Simulation summary

* ZnFeRhO₄ (Imma, orthorhombic), start: r²SCAN: spin-polarised G0W0 from r2SCAN r²SCAN-based G₀W₀ offset of the lowest unoccupied d level above the conduction band edge 0.00 eV